First-principles data

LuTiO3 [Pnma], (100) surface, ending in 2 O over Lu by r²SCAN+U → calculated gap at face 1.01 eV
Ag2 S1 [Cmcm, no. 63], (010) face, outermost layer S, subsurface Ag by DFT-r2SCAN → calculated gap at face 1.50 eV
O9 P3 Y1 [P21/m, no. 11], (001) face, outermost layer YO, subsurface O and P by DFT-r2SCAN → calculated gap at face 4.72 eV
As2 Bi1 O8 Y1 [I-4m2, no. 119], (100) face, outermost layer 2 O, subsurface YBiAs2O4 by DFT-r2SCAN → calculated gap at face 3.90 eV
sulvanite Cu3NbS4, (100) face, outermost layer half a plane of Cu, subsurface 2 S by DFT-r2SCAN → calculated gap at face 1.58 eV
Hf1 O4 V1 [C2/m, no. 12], (110) face, outermost layer O, subsurface O and V by r²SCAN+U → calculated gap at face 1.20 eV
As2 Ca1 Cu2 Sr1 [P-3m1, no. 164], (0001) face, outermost layer half a plane of Sr, subsurface CuAs by DFT-r2SCAN (remark: The ionisation energy lies outside the usual range, so it may be wrong) → calculated gap at face 0.00 eV
Ba3Ga2ZrO8 [P-3m1], (11-22) surface, ending in Ga over BaO by DFT-r2SCAN → calculated gap at face 3.48 eV
Cd1 Ga4 Sb4 Se1 [R3m, no. 160], (11-20) face, outermost layer Cd1 Ga4 Sb4 Se1, subsurface Cd1 Ga4 Sb4 Se1 by r²SCAN+rVV10 → calculated gap at face 0.46 eV
Bi1 O3 Rh1 [Pnma, no. 62], (011) face, outermost layer half a plane of Rh, subsurface O and Bi by DFT-r2SCAN → calculated gap at face 0.53 eV
α-CoSO4, (110) face, outermost layer O, subsurface S and 2 O by r²SCAN+U → calculated gap at face 2.87 eV